DFT results

Q: What does r2SCAN + SOC give for free carriers (electrons) in rhombohedral Ca<sub>2</sub>Pd<sub>3</sub>O<sub>8</sub> in No. 166 (remark: The undoped crystal's own electrons and holes change the coefficient by 10 μV/K or more up to 10¹⁸ per cm³ at 900 K, and the second set's often at heavier doping and lower temperature too. Those values hang on the gap, and on giving electrons and holes the same relaxation time. r2SCAN usually makes a gap too narrow. HSE06 gives these bands a gap of 2.78 eV)?
A: The thermoelectric power at 300 K and a carrier density of 1e+18 cm⁻³ is -706 μV K⁻¹, the thermoelectric power at 300 K and a carrier density of 1e+19 cm⁻³ is -508 μV K⁻¹, the thermoelectric power at 300 K and a carrier density of 1e+20 cm⁻³ is -310 μV K⁻¹ and the thermoelectric power at 300 K and a carrier density of 1e+21 cm⁻³ is -121 μV K⁻¹.

Q: What does r2SCAN+rVV10 with HSE06 band edges give for Sb on Sn's site in SnO in Pmn21 (in the growth that favours it most) (remark: further charges may be stable)?
A: The formation energy with the Fermi level at midgap is 0.80 eV.

Task: estimate the r2SCAN-L result for orthorhombic Cr<sub>2</sub>PtB<sub>2</sub> in No. 71 (keeping the Cr<sub>2</sub>NiB<sub>2</sub> lattice).
Answer: calculated energy gap 0.00 eV

Q: What does r2SCAN+U+rVV10 give for tetragonal Cs<sub>2</sub>CdCrBr<sub>6</sub> in No. 139?
A: The conduction-band effective mass is 0.52 m0.

Task: estimate the r2SCAN result for the (112) surface plane of orthorhombic HfMoN<sub>2</sub> in No. 62.
Answer: E<sub>vac</sub> − E<sub>F</sub> 4.14 eV

Task: estimate the r2SCAN result for LiPuCo2P2 in P-3m1.
Answer: atomic volume 13.5 A^3/atom

Task: estimate the r2SCAN with the coupling to phonons result for tetragonal Nb<sub>4</sub>MoGaAl<sub>2</sub> in No. 140.
Answer: Sommerfeld constant from r2SCAN with any spin-orbit coupling correction included 11.20 mJ/(mol K²)

Q: What does r2SCAN give for orthorhombic Sc<sub>2</sub>Pt<sub>4</sub>GaGe in No. 38?
A: The Bader volume averaged over Sc sites is 10.2 Å3, the Bader volume averaged over Pt sites is 21.5 Å3, the Bader volume averaged over Ga sites is 12.3 Å3 and the Bader volume averaged over Ge sites is 13.7 Å3.

Task: estimate the r2SCAN+rVV10 result for CdI2-type hafnium diselenide.
Answer: main component V<sub>zz</sub> of the EFG tensor at Hf -5.24 ×10²¹ V/m², Hf quadrupolar asymmetry parameter η<sub>Q</sub> 0.00, size of the Hf NMR quadrupolar coupling C<sub>Q</sub> 427 MHz, frequency of the uppermost Hf NQR line 91.5 MHz, main component V<sub>zz</sub> of the EFG tensor at Se -0.38 ×10²¹ V/m² and Se quadrupolar asymmetry parameter η<sub>Q</sub> 0.00

Q: What does r2SCAN+rVV10 give for triclinic C<sub>16</sub>H<sub>12</sub>Mn<sub>3</sub>N<sub>2</sub>O<sub>16</sub> in No. 2?
A: The ΔE to next VB (same spin) is 0.22 eV.

Task: estimate the r2SCAN+rVV10 result for amorphous 32.6Ga<sub>2</sub>O<sub>3</sub>·39.4SnO<sub>2</sub>·18.9In<sub>2</sub>O<sub>3</sub>·9.1WO<sub>3</sub> (remark: a learned potential made the glass).
Answer: electronic dielectric constant ε<sub>el</sub> 4.05 and static relative permittivity 15.0

Task: estimate the r2SCAN+rVV10 result for monoclinic RhPtSe4 in C2/m, monoclinic.
Answer: calculated energy gap 0.00 eV

Task: estimate the r2SCAN result for FrOs2O6 in Fd-3m.
Answer: net magnetic moment μ 0.00 μB per atom

Q: What does r2SCAN + SOC give for monoclinic NaBe<sub>2</sub>F<sub>5</sub> in No. 5?
A: The valence-band spin splitting is 0.00 meV and the SOC-induced conduction-band spin splitting is 0.00 meV.

Q: What does r2SCAN give for rhombohedral YAu<sub>4</sub>Sn<sub>2</sub> in No. 166?
A: The plasma energy is 5.33 eV, the root-mean-square Fermi velocity is 7.57 ×10⁵ m/s, the ρλ is 13.9 ×10⁻¹⁶ Ω m², the ħω_p,min is 4.41 eV, the largest intraband plasma frequency is 5.74 eV and the figure of merit ρλ along the optimal transport axis is 12.3 ×10⁻¹⁶ Ω m².

Q: What does r2SCAN+rVV10 give for the (001) surface plane of monoclinic CsAg<sub>3</sub>Se<sub>2</sub> in No. 12 (outermost layer Cs, subsurface Se)?
A: The outward relaxation of surface Cs atoms relative to the slab center is -0.30 Å.

Q: What does r2SCAN give for orthorhombic NbRhZn<sub>2</sub> in No. 59?
A: The main component V<sub>zz</sub> of the EFG tensor at Nb is 6.93 ×10²¹ V/m², the Nb quadrupolar asymmetry parameter η<sub>Q</sub> is 0.64, the size of the Nb NMR quadrupolar coupling C<sub>Q</sub> is 53.7 MHz, the frequency of the uppermost Nb NQR line is 8.63 MHz, the main component V<sub>zz</sub> of the EFG tensor at Rh is -7.84 ×10²¹ V/m² and the Rh quadrupolar asymmetry parameter η<sub>Q</sub> is 0.29.

Task: estimate the r2SCAN result for triclinic Y<sub>2</sub>CuGe<sub>4</sub>O<sub>12</sub> in No. 2.
Answer: average Y vibrational frequency ω<sub>av</sub> 191 cm^-1, average Cu vibrational frequency ω<sub>av</sub> 203 cm^-1, average Ge vibrational frequency ω<sub>av</sub> 300 cm^-1 and average O vibrational frequency ω<sub>av</sub> 466 cm^-1

Task: estimate the MACE-MPA-0 (machine-learned potential) result for monoclinic TiCr<sub>5</sub> in No. 12 ((010) plane strained biaxially by -1.6%).
Answer: softest optical mode frequency at q = 0 (negative if unstable) 177.2 cm^-1

Task: estimate the r2SCAN+rVV10 result for tetragonal La<sub>5</sub>GeS<sub>4</sub> in No. 87.
Answer: ΔH<sub>f</sub> -2.21 eV/atom

Task: estimate the r2SCAN+rVV10 result for rhombohedral Sr<sub>2</sub>NiGa in No. 160.
Answer: bulk modulus B<sub>0</sub> 26 GPa

Task: estimate the r2SCAN, Reuss's bound at 300 K result for rhombohedral Ti<sub>3</sub>B<sub>4</sub>N in No. 166.
Answer: r2SCAN Reuss-averaged bulk modulus at 300 K 253.8 GPa

Task: estimate the HSE06 result for CaZn2O3 in Immm.
Answer: longest O–X distance (X = first-shell neighbor) 2.127 Å

Q: What does r2SCAN give for orthorhombic Hf<sub>3</sub>Zr<sub>3</sub>Ru<sub>4</sub>Ir<sub>2</sub> in No. 51 (2/2 superlattice)?
A: The atomic volume is 17.3 A^3/atom.